First-principles data

Task: estimate the r²SCAN+rVV10 result for Pd2BiTe [P-6m2].
Answer: total spin moment per formula unit 0.00 μB